compound  symmetry  functional  result
HfPd6In5  Cmmm  r²SCAN  unscreened plasma energy of free electrons 4.42 eV; least unscreened plasma energy over polarisations 3.48 eV; lowest plasmon 12.38 eV; plasmonic quality −ε1/ε2 at 633 nm 0.20; sunlight absorbed by an opaque piece 39 %; daylight through a 10 nm film 27 %
monoclinic ZrTiTe4  C2/m  r2SCAN+rVV10  unscreened plasma energy of free electrons 2.21 eV; least unscreened plasma energy over polarisations 1.52 eV; lowest plasmon 17.30 eV; sunlight absorbed by an opaque piece 57 %; daylight through a 10 nm film 51 %; width of hyperbolic range 0.02 eV